{"compound": "intermetallic AlAg", "space_group": "#221", "method": "GGA-PBEsol", "cell volume (2 atoms) [Å³]": 32.31, "volume per atom [Å³]": 16.15}
{"compound": "BiMnOsO6", "space_group": "P312", "method": "r2SCAN+U", "cell volume [Å³]": 111.4, "number of formula units Z": 1}